Computed values

With r²SCAN, we obtain for AlHfVO6 (space group Cm) a density of 6.05 g/cm³, an energy above competing phases of 75 meV/atom and a cohesive energy of 6.62 eV/atom.
With r2SCAN + spin-orbit coupling, we obtain for p-type carriers in tetraboron carbide (B4C) (space group No. 8) a Seebeck coefficient at 900 K (doping 1e+18 per cm³) of 645 μV/K, a Seebeck coefficient at 900 K (doping 1e+19 per cm³) of 449 μV/K, a Seebeck coefficient at 900 K (doping 1e+20 per cm³) of 269 μV/K and a Seebeck coefficient at 900 K (doping 1e+21 per cm³) of 145 μV/K.
With HSE06, we obtain for Al_Be in CuBeGaSe3 (space group No. 8) (remark: further charges may be stable) a transition level above valence band (+1/0) of 1.77 eV and a transition level below conduction band (+1/0) of 0.02 eV.
Calculations on Chevrel-phase CeMo6Se8 with r²SCAN yield a nearest neighbours (Mo–Se) of 2.52 Å and a nearest neighbours (Ce–Se) of 2.90 Å.
Calculations on KAcO2 (space group No. 166) with r²SCAN yield a formation energy of -2.77 eV per atom.
With HSE06, we obtain for the (11-1) surface plane of potassium selenate tellurate (K2(H6TeO6)(SeO4)) (space group No. 15) (KO (out of KO2) termination above O (out of OSe), Se (out of OSe), O, H, O (out of KO2) and 2 H, from the bulk band edges) a surface ionization energy of 8.25 eV.
Calculations on Mn4(C2O4)(PO4)2·2H2O (space group P21/c) with HSE06 yield a sizes of the largest moments within atomic spheres (Mn) of 4.24 μB.
Calculations on Ni2(O3)(SO4) (space group No. 31) with r2SCAN+U yield an electrons per atom (filled shells, Ni 3d) of 8.2, a band centre from the valence band top (filled shells, Ni 3d) of -3.25 eV, an electrons per atom (filled shells, S 3p) of 1.2, a band centre from the valence band top (filled shells, S 3p) of -6.55 eV, an electrons per atom (filled shells, O 2p) of 4.7 and a band centre from the valence band top (filled shells, O 2p) of -3.75 eV.
With r2SCAN+rVV10, we obtain for Cs5BrF4 (space group C2/m) a hole mass (along b) of 1.0 m_e.
With r2SCAN+rVV10, we obtain for HPO3 (space group P21/c) an electron mass (at 4° from c) of 0.35 m_e, an electron mass (along b) of 0.81 m_e and an electron mass (at 4° from the normal to the bc plane) of 0.84 m_e.
With LC-ωPBE, we obtain for MgGa2PbN4 (space group No. 121) (on the lattice of MgGa2SnN4) a theoretical smallest direct gap of 6.813 eV.
With r2SCAN+rVV10, we obtain for Sc2GeI2 (space group R-3m) a density of 4.90 g/cm³, an energy above competing phases of -44 meV/atom and a cohesive energy of 4.34 eV/atom.
Calculations on monoclinic zinc tungsten oxide with revTPSS yield an isotropic shear modulus of 54.9 GPa, an isotropic Young's modulus of 147 GPa, an isotropic Poisson's ratio of 0.341, an elastic constant C11 of 230 GPa, an elastic constant C12 of 112 GPa and an elastic constant C13 of 121 GPa.
With r²SCAN, we obtain for Ho3SbO3 (space group No. 12) a highest polar longitudinal frequency of 590 cm-1.
With r²SCAN, we obtain for Ba2AuGa4Ge3 (space group No. 115) a formation energy of -0.47 eV per atom.
Calculations on C14H20N2NiO8S2 (space group No. 2) with r2SCAN+rVV10 yield a site moments (N) of 0.04 μB and a site moments (Ni) of 1.67 μB.
With TASK, we obtain for Ga2STe2 (space group Cc) an electron effective mass of 0.40 electron masses.
Calculations on MgCrNi6 (space group No. 123) with r²SCAN yield a mean Bader basin volume (Mg) of 4.8 Å³, a mean Bader basin volume (Cr) of 9.6 Å³ and a mean Bader basin volume (Ni) of 12.6 Å³.
With r²SCAN, we obtain for BaRuIrP2 (space group I-4m2) a colour CIELAB (L*) of 71, a colour CIELAB (a*) of 3, a colour CIELAB (b*) of 9 and a colour CIELAB (C*) of 10.
With r2SCAN+U, we obtain for Rb3K3CoF8 (space group No. 166) a formation energy of -2.81 eV per atom.
Calculations on K2LiCoH6 (space group No. 164) with r²SCAN yield an elastic constant (C11) of 47.2 GPa, an elastic constant (C12) of 13.4 GPa, an elastic constant (C13) of -3.1 GPa, an elastic constant (C33) of 70.7 GPa, an elastic constant (C44) of 6.1 GPa and an elastic constant (C14) of 1.9 GPa.
With r²SCAN, we obtain for zinc fluorogermanate (ZnGeF6) (space group No. 148) (at 300 K) a frequency below which heat is carried (50%) of 62 cm-1 and a frequency below which heat is carried (90%) of 140 cm-1.
With HSE06, we obtain for strontium molybdenum trioxide (SrMoO3) (space group No. 11) a theoretical band gap of 0.86 eV.
Calculations on Sr3Cu2In4 (space group C2/m) with r²SCAN yield a permittivity at 633 nm (ε1) of -10 and a permittivity at 633 nm (ε2) of 16.